r2SCAN+rVV10 predicts that In4 N12 Sc7 Y1 (I4mm) has a cell volume V (Z = 2) of 577.6 Å³ and a volume per atom of 12.03 Å³.

r2SCANh gives Ga4 S7 Sn1 (Pc) a unit cell volume (Z = 2) of 561.6 Å³ and a volume per atom of 23.40 Å³.

SevenNet-0 (machine-learned potential) gives BaTiO3 (Amm2) a unit-cell volume (Z = 2) of 136.1 Å³.

DFT-r2SCAN gives As2 Bi2 Hf1 Ti3 (P3m1) a unit cell volume of 164.4 Å³ and a number of formula units Z of 1.

DFT-HSE06 predicts that Au1 Ti3 (P4/mmm) has a unit-cell volume of 68.11 Å³ and a number of formula units Z of 1.

PET-OMAD-S (machine-learned potential) gives CdAs2 (I4122) a unit cell volume (12 atoms) of 297.3 Å³.

DFT-r2SCAN predicts that famatinite Cu$_3$SbS$_4$ (I$\bar{4}$2m) has a conventional cell volume (Z = 2) of 309.9 Å³ and a volume per atom of 19.37 Å³.

PET-MAD-S 1.6 (machine-learned potential) predicts that Ge1 Li2 Ra1 Se4 (I$\bar{4}$2m) has a volume of the unit cell of 438.9 Å³ and a number of formula units Z of 2.

DFT-r2SCAN gives Ga1 In3 Sb4 (I$\bar{4}$2m) a conventional cell volume of 1073 Å³ and a number of formula units Z of 4.

MACE-MPA-0 (machine-learned potential) gives Sc2InGaO6 (R3) a volume of the conventional unit cell (hexagonal axes) of 353.2 Å³, a number of formula units Z of 3 and a volume per atom of 11.77 Å³.

DFT-r2SCAN gives Co3 Ge2 In1 Sc3 (P$\bar{6}$2m) a conventional cell volume (Z = 1) of 150.1 Å³.

DFT-PBEsol gives 39R-silicon carbide (R3m) a unit cell volume (hexagonal axes, 78 atoms) of 807.4 Å³.

DFT-PBEsol predicts that Cs2 H5 Rb3 (C2/m) has a unit cell volume of 564.1 Å³ and a number of formula units Z of 2.

optB88-vdW predicts that PbTa2O6 (P4/mmm) has a unit cell volume (Z = 1) of 126.8 Å³ and a volume per atom of 14.09 Å³.

DFT-PBEsol gives KNaAsH (P3m1) a volume of the unit cell (Z = 1) of 95.75 Å³ and a volume per atom of 23.94 Å³.

DFT-r2SCAN gives sodium bismuth titanate (Pmc2$_1$) a conventional cell volume (Z = 2) of 232.0 Å³.